First-principles data

Al1 Co1 O6 Te1 (C2/c, #15) by HSE06 => calculated E_gap 2.30 eV
F4 Fr2 Tl1 (I4/mmm, #139) by r²SCAN => calculated E_gap 0.00 eV
RbAuF6 (R-3) by HSE06 => calculated E_gap 4.52 eV
C4 Nb1 Si2 W1 (P3m1, #156), (11-20) facet, 6.3 Å film by PBEsol => calculated E_gap 0.00 eV
Hf1 K3 S8 Tb3 (R-3m, #166) by HSE06 (remark: 4f levels left out) => calculated E_gap 2.83 eV
Ba2 H3 I1 (P-3m1, #164) by HSE06 => calculated E_gap 3.17 eV
K2 O12 Ti1 W3 (R-3m, #166) by HSE06 => calculated E_gap 3.90 eV
Ga2 In2 S5 Se1 (C2, #5), (100) facet, 18.6 Å film by LDA (remark: doubtful: the cells may differ in a second way, such as a distortion that only some of them made, so their differences needn't come from the stated change) => calculated E_gap 0.86 eV
P1 Rh12 Zr4 (Im-3m, #229) by r²SCAN => calculated E_gap 0.00 eV
Bi1 F6 N1 O2 (Cmmm, #65) by r2SCAN+rVV10 => calculated E_gap 3.60 eV
Ac2 Er1 O6 Tb1 (P21/c, #14) by HSE06 (remark: 4f levels left out) => calculated E_gap 5.78 eV
FeNi (Fd-3m) by HSE06 => calculated E_gap 0.00 eV
C7H15BrN2O (P21, #4) by HSE06 => calculated E_gap 6.19 eV
Tb1 Te6 Tl3 Y2 (C2/m, #12) by HSE06 (remark: 4f levels left out) => calculated E_gap 0.98 eV
O9 Pb1 Ti4 (C2, #5), on the lattice of PbGe4O9 by evGW@r2SCAN => calculated E_gap 5.77 eV
O8 Pu1 Tl1 V2 (C2/m, #12) by r2SCAN+U => calculated E_gap 1.52 eV
F12 K2 Ni3 Pd1 (R-3m, #166) by HSE06 => calculated E_gap 1.99 eV
O13 Sr5 V3 (P63/m, #176) by HSE06 => calculated E_gap 3.48 eV
Cs2RbAsF6 (Fm-3m), -0.8% uniaxial strain along [110] by DD-RSH-CAM => calculated E_gap 8.39 eV
Ge3 Se1 Sn1 Te3 (Pm, #6), -1.5% biaxial strain in the (001) plane by HISS => calculated E_gap 0.44 eV
Nd2 Pr1 Rb3 S6 (C2/m, #12) by HSE06 (remark: 4f levels left out) => calculated E_gap 3.12 eV
S4 Sb1 Sc5 (Immm, #71) by r²SCAN => calculated E_gap 0.00 eV
Fe4 Mg1 Rh5 (P4/mmm, #123) by PBEsol+DMFT => calculated E_gap 0.00 eV
Al1 Cu1 Ni1 Ti1 (F-43m, #216), +1% biaxial strain in the (001) plane by HSE12s => calculated E_gap 0.00 eV